Computed values

CaYB₂S₆ (R3̄), at 2 GPa
functional: r2SCAN+rVV10
D(E) averaged from about 0.2 eV below to about 0.2 eV above EF: 0.692 states/eV per atom

PaHTeS (R3m)
functional: r2SCAN shifted to the HSE06 gap with spin–orbit coupling
refractive index n (λ → ∞): 3.18
high-frequency dielectric constant: 10.1
real refractive index (589 nm): 4.46
long-wavelength birefringence: 0.297
refractive-index anisotropy at 589 nm: 1.073
direct absorption onset at α = 1 μm⁻¹: 1.73 eV